Calculated properties

compound  space group  method  screening parameter μ [Å⁻¹]
MgHfO$_3$  R3c, #161  a fit to the RPA's screening (on r²SCAN's bands)  1.45
ZrSn$_2$O$_6$  Pmn2$_1$, #31  a fit to the RPA's screening (on r²SCAN's bands)  1.42